Computed values

formula, symmetry, theory, unit cell volume (Z = 1) [Å³]
RbAgMg2Sb2, P4mm, DFT (r2SCAN), 189.4